According to LDA, SrAg2S2 (P-3m1, No. 164) has a unit cell volume of 103.6 Å³ and a number of formula units Z of 1.

At the SevenNet-l3i5 (machine-learned potential) level, MgTaNi2 (P4/mmm, No. 123) shows a volume of the unit cell (Z = 1) of 59.63 Å³.

At the PET-OMat-S+D3(BJ) (machine-learned potential) level, Y2InGaAl3Sb7 (Cm, No. 8) shows a volume of the conventional unit cell (Z = 2) of 815.3 Å³ and a volume per atom of 29.12 Å³.

According to PBEsol, TaSiC2 (P6_3mc, No. 186) has a volume of the unit cell of 97.16 Å³ and a number of formula units Z of 2.

According to rigid-ion Morse (force field), Sn3GeO8 (Cmmm, No. 65) has a unit cell volume of 270.7 Å³ and a number of formula units Z of 2.

According to PBEsol, TiVSn2O8 (Immm, No. 71) has a cell volume of 266.3 Å³, a number of formula units Z of 2 and a volume per atom of 11.10 Å³.

According to PBEsol, Nb2Ti2C3N (I4/mmm) has a cell volume of 166.1 Å³ and a number of atoms in the cell of 16.

According to r²SCAN, Ag4Sb2O5 (Pnna, No. 52) has a unit-cell volume (44 atoms) of 721.6 Å³.

According to rVV10, NiSc2S4 (C2/m) (remark: not the ground state) has a unit cell volume (14 atoms) of 273.6 Å³ and a volume per atom of 19.54 Å³.

At the r²SCAN level, Fe2SbTe3 (Pm, No. 6) shows a unit cell volume (6 atoms) of 128.1 Å³.

At the PBEsol level, HfNbN (P3m1, No. 156) shows a cell volume (3 atoms) of 42.64 Å³.

According to r²SCAN, HgS (P3m1) has a unit cell volume (40 atoms) of 1047 Å³ and a volume per atom of 26.18 Å³.

At the PBEsol level, TlCuF3 (I4/mcm) shows a unit cell volume of 279.3 Å³ and a number of formula units Z of 4.

According to r²SCAN, ZrIrPtCu (Pmmm) has a cell volume V of 61.20 Å³ and a number of atoms in the cell of 4.

According to LDA, VRh (Cmmm, No. 65) has a unit cell volume (8 atoms) of 103.1 Å³.

According to r²SCAN, Ca2Cu3InGa4 (P-4m2, No. 115) has a unit cell volume (Z = 1) of 186.3 Å³.

According to HSE06, TaCu2Al (P4/mmm, No. 123) has a conventional cell volume of 55.95 Å³ and a number of atoms in the cell of 4.

According to PBEsol, ZnN2H4Se (P21) has a unit cell volume of 175.7 Å³ and a number of atoms in the cell of 16.

According to PBE, Mg3In3Si2 (Pm) has a unit-cell volume of 184.3 Å³ and a number of formula units Z of 1.

At the HSE06 level, AuRhGeS4 (Imma, No. 74) shows a volume of the conventional unit cell (28 atoms) of 514.0 Å³ and a volume per atom of 18.36 Å³.

According to r2SCAN+U+rVV10, Ag7V2O2Cl9 (Immm, No. 71) has a unit cell volume of 777.6 Å³ and a number of atoms in the cell of 40.

According to SevenNet-0+D3(BJ) (machine-learned potential), RbAlSbH (P3m1, No. 156) has a volume of the conventional unit cell of 107.3 Å³ and a number of atoms in the cell of 4.

According to r²SCAN, K6TeO6 (R-3) has a conventional cell volume (hexagonal axes, Z = 3) of 692.2 Å³.

According to MACE-MPA-0 (machine-learned potential), Mn5Ga2Ge (I-4m2, No. 119) (remark: not the ground state) has a cell volume of 209.5 Å³ and a number of formula units Z of 2.

At the r²SCAN level, NaHf2AsS3 (P-1, No. 2) shows a unit cell volume of 332.1 Å³ and a number of formula units Z of 2.

According to PBEsol, In2AgP (Cmcm, No. 63) has a conventional cell volume of 341.6 Å³ and a number of atoms in the cell of 16.

At the PBEsol+D3(BJ) level, TlAlPAs (R3m, No. 160) shows a unit-cell volume (hexagonal axes, Z = 3) of 289.2 Å³ and a volume per atom of 24.10 Å³.

At the r²SCAN level, Ag3Zn3Ga2 (Pmm2) shows a cell volume (8 atoms) of 127.8 Å³.

According to r²SCAN, CuAgGe (Pnma, No. 62) has a volume of the unit cell of 190.3 Å³ and a number of atoms in the cell of 12.

According to r²SCAN, FeO (Fm-3m) has a volume of the conventional unit cell of 77.66 Å³ and a number of atoms in the cell of 8.

According to vdW-DF3-opt1, Zn5SSe3Te (R3m) has a volume of the unit cell (hexagonal axes, 30 atoms) of 687.3 Å³ and a volume per atom of 22.91 Å³.

At the GFN1-xTB (tight binding) level, NbWS3Se (P3m1, No. 156) shows a unit-cell volume (6 atoms) of 102.2 Å³ and a volume per atom of 17.03 Å³.